Calculated properties

With PBEsol, we obtain for CaMg3H4As4 (space group P2) a transverse acoustic velocity v_T in polycrystalline form of 2.118 km/s and a Debye temperature from elastic wave velocities of 266.5 K. With r2SCAN, we obtain for BeScAlSnO6 (space group Pna21) a magnetic moment per atom of 0.00 μB per atom. With r²SCAN shifted to the HSE06 gap, we obtain for Ca3SbBO3 (space group P63/mmc) a refractive index at 589 nm (E ⊥ c) of 2.47 and a refractive index at 589 nm for light polarized along c of 2.36. With r2SCAN, we obtain for Lu7YO12 (space group I212121) a second-order elastic constant C44 of 81.3 GPa, a second-order elastic constant C55 of 82.0 GPa and a second-order elastic constant C66 of 82.6 GPa. Calculations on MgIn5 (space group P4/mmm) with r2SCAN yield a R(450 nm) of 90 %, a R(550 nm) of 90 %, a R(633 nm) of 90 % and a R(650 nm) of 90 %. With PET-OMat-S (machine-learned potential), we obtain for Pb incorporated on the Ag sublattice (site 1 of 3) in Pd2Ag5 (space group C2/m) (substituted fraction x = 1/20) a substitutional energy of 0.11 eV. With PET-OMat-S (machine-learned potential), we obtain for YNiAl4Sn2 (space group R-3m) a B_0 of 72 GPa. Calculations on a vacancy on the Li sublattice in Rb2Li2SiO4 (space group P-1) (2i site at (0.43, 0.19, 0.44)) with r²SCAN with HSE06 band edges (remark: further charges may be stable) yield a number of unpaired electrons (q = 0) of 1 and a number of unpaired electrons (q = -1) of 0.00. Calculations on orthorhombic Cs2SO4 with r2SCAN yield a frequency of the strongest IR mode of 1085 cm⁻¹, an integrated intensity of the strongest infrared absorption band of 834 km/mol, a sum of IR intensities of 2972 km/mol and a maximum polar-mode LO frequency ω_LO of 1152 cm⁻¹. With r2SCAN, we obtain for NiRh6Zn (space group C2/m) a B_0 of 246 GPa. With r2SCAN, we obtain for the (110) surface of LaPd8Cu4 (space group I4/mmm) a γ_surf of 1.62 J/m^2. With r²SCAN+rVV10 with HSE06 band edges, we obtain for C2/m Al2O3(100) with a P-6m2 TaN(10-10) overlayer, fit 2 (remark: this method failed a lab check: a barrier's change between two metals on one substrate) a Schottky barrier to the conduction band of 3.56 eV and a Schottky barrier to the valence band of 3.08 eV.